Simulation summary

CaZnCu4O6 (Pmm2) by MACE-MPA-0 (machine-learned potential) → volume of the unit cell 139.7 Å³, number of formula units Z 1, volume per atom 11.64 Å³
MnCu2 (I4/mmm) by r2SCAN → volume of the unit cell 75.24 Å³, number of formula units Z 2, volume per atom 12.54 Å³
ScNb2Ni9 (P4/mmm) by r2SCAN → volume of the unit cell (12 atoms) 146.3 Å³
TiWO4 (P2/m) by r²SCAN+U → volume of the unit cell 198.7 Å³, number of atoms in the cell 18
Y4Cu3AgSe8 (P3m1) by PBEsol → volume of the unit cell 368.1 Å³, number of formula units Z 1
phosphorus (R-3m) by r²SCAN+rVV10 → volume of the unit cell (hexagonal axes, 27 atoms) 430.4 Å³, volume per atom 15.94 Å³
CrSiS3 (P-1) by r²SCAN+rVV10 → volume of the unit cell (20 atoms) 381.0 Å³
Zr2SeS2 (C2/m) by r2SCAN → volume of the unit cell (Z = 4) 430.2 Å³